HoP3O9 (Cc, monoclinic); r2SCAN; electron effective mass: 0.55 mₑ
LuAg3Cl6 (R-3, rhombohedral); r²SCAN+rVV10; electron effective mass: 0.37 mₑ
SrN2 (P4_2/mnm, tetragonal); r2SCAN; electron effective mass: 1.10 mₑ
In2Al5P3As4 (R3m, rhombohedral); r2SCAN; electron effective mass: 0.34 mₑ
C6H16B10 (P-1, triclinic); r²SCAN+rVV10; electron effective mass: 2.00 mₑ
TiTaVO6 (P4_2nm, tetragonal); r²SCAN+U; electron effective mass: 5.60 mₑ
Na2CaNpSe4 (P2/m, monoclinic); r²SCAN+rVV10; electron effective mass: 4.20 mₑ
Ag2CdGeTe4 (I-4); HISS; electron effective mass: 0.11 mₑ